When Ca<sub>2</sub>Sb<sub>2</sub>O<sub>2</sub>Se<sub>3</sub> [C2/m] is calculated with OFR2, the cell volume (18 atoms) is 384.1 Å³ and the volume per atom is 21.34 Å³.